DFT results

When YFeNi$_2$Ge$_2$ (space group P$\bar{3}$m1) is calculated with DFT-r2SCAN, the conventional cell volume (6 atoms) is 92.70 Å³ and the volume per atom is 15.45 Å³.